First-principles data

1. BiMgMnO6 (P-1): r²SCAN B<sub>0</sub> 129 GPa
2. Ba3PbW2O6F8 (P1), on the lattice of Ba3CaW2O6F8: r²SCAN computed band gap 3.78 eV
3. LiSmGe (P-62m): r²SCAN axial strain ε<sub>a</sub> (%) at a volume strain of 1% 0.38, percent c-axis strain at 1% volumetric strain 0.23
4. intermetallic Ta<sub>5</sub>W<sub>2</sub>(0001) surface (R-3m), thickness t = 13.0 Å: HISS computed band gap 0.00 eV
5. CaRh4Sn6 (I-42m): r²SCAN (remark: metallic, and in good metals electrons carry most of the heat) ratio of bulk modulus to shear modulus 1.93, longitudinal sound velocity v<sub>L</sub> 4.83 km/s, shear wave velocity 2.67 km/s, average sound velocity 2.98 km/s, θ<sub>D</sub> 320 K, amorphous limit of the lattice thermal conductivity 0.74 W/(m K)
6. Cu<sub>2</sub>MgSiSe<sub>3</sub>S (Cm), H at an interstitial site (H<sub>i</sub>), in the growth regime where the defect forms most readily: r²SCAN with HSE06 band edges E<sub>form</sub> at the VBM (q = +1) 0.99 eV, E<sub>form</sub> at the VBM (q = -1) 2.85 eV
7. Hg<sub>2</sub>Mg<sub>2</sub>BeSe<sub>3</sub>Te<sub>2</sub> (Cm): LDA (remark: doubtful: it includes the strain energy of another functional's geometry) Hg<sub>2</sub>Be<sub>3</sub>Se<sub>3</sub>Te<sub>2</sub>–Hg<sub>2</sub>Mg<sub>3</sub>Se<sub>3</sub>Te<sub>2</sub> mixing energy (Cm endmembers as reference) 25.22 meV/atom
8. BCT-zinc(II) oxide: r²SCAN ratio of bulk modulus to shear modulus 4.01, longitudinal sound velocity v<sub>L</sub> 5.79 km/s, shear wave velocity 2.50 km/s, average sound velocity 2.83 km/s, θ<sub>D</sub> 364 K, amorphous limit of the lattice thermal conductivity 1.1 W/(m K); vs experimental value: ZnO (P63mc): longitudinal speed of sound = 6.4 km/s (300 K), transverse speed of sound = 2.945 km/s (300 K); ZnO (wurtzite, P63mc): Debye temperature = 416 K (calorimetric, low-temperature limit)
9. CaIrO3-type iron(III) oxide: HSE06 computed band gap 2.30 eV; vs experimental value: Fe2O3 (hematite, R-3c): band gap = 2.2 eV
10. Pm-3m LaMg(100)/Pna2<sub>1</sub> MgSiN<sub>2</sub>(100) interface: r²SCAN+rVV10 shortest film–substrate distance 2.29 Å, interfacial dipole shift -0.95 eV
11. NH<sub>4</sub>ZrF<sub>5</sub>·H<sub>2</sub>O (P2<sub>1</sub>/c): r²SCAN+rVV10 DOS effective mass m<sub>d</sub>* of the conduction band 27 m₀, 300 K effective density of conduction-band states N<sub>C</sub> 3.5e+21 cm^-3, splitting between the lowest and second-lowest conduction bands 0.00 eV, hole effective mass m<sub>p</sub>* 33 m₀, m<sub>dh</sub>* 24 m₀, effective DOS N<sub>v</sub> (T = 300 K) 3e+21 cm^-3
12. Gd7Ni2Te2 (Imm2): r²SCAN ΔE<sub>f</sub> -0.70 eV atom⁻¹